## iridium(111) on zirconia(111) (baddeleyite type)
r²SCAN+rVV10 results
remark: this method failed a lab check: a work of adhesion's change between two substrates
W<sub>sep</sub>: 1.29 J/m2
work of adhesion W<sub>ad</sub> (at most 2γ_metal): 1.29 J/m2
contact angle: 124 degrees

## disilicon dinitride oxide (110)/Sb<sub>2</sub>Te<sub>2</sub>Se(0001)
r²SCAN+rVV10 results
W<sub>sep</sub>: 0.525 J/m2
shortest distance across the interface: 2.68 Å
interfacial dipole: 1.30 eV

## Aea2 Si2CN4(100) on Pnma Sn2S3(001)
r²SCAN+rVV10 results
W<sub>sep</sub>: 0.48 J/m2
shortest distance across the interface: 2.20 Å
interfacial dipole: -0.17 eV

## Zr<sub>5</sub>Te<sub>4</sub>(100)/ThNiSn(110)
r²SCAN+rVV10 results
remark: this method failed a lab check: work of separation
W<sub>sep</sub>: 1.05 J/m2

## thallium(0001) on gallium oxide (100) (β-gallia type)
r²SCAN+rVV10 results
remark: this method failed a lab check: a work of adhesion's change between two substrates
W<sub>sep</sub>: 0.54 J/m2
work of adhesion W<sub>ad</sub> (at most 2γ_metal): 0.54 J/m2
contact angle: 82 degrees

## titanium nitride (001) on M′-fergusonite-type yttrium tantalate (010)
r²SCAN+rVV10 results
remark: this method failed a lab check: a work of adhesion's change between two substrates
W<sub>sep</sub>: 0.74 J/m2
work of adhesion W<sub>ad</sub> (at most 2γ_metal): 0.74 J/m2
contact angle: 126 degrees

## tin(100) on B-terminated aluminium diboride-type niobium diboride (0001)
r²SCAN+rVV10 results
W<sub>sep</sub>: 1.68 J/m2
contact angle: 0 degrees
interfacial distance: 2.38 Å

## gallium selenide (0001) [P6<sub>3</sub>/mmc]/aluminum phosphide (110), fit 3
r²SCAN+rVV10 results
W<sub>sep</sub>: 0.193 J/m2
shortest distance across the interface: 3.48 Å
interfacial dipole: -0.0747 eV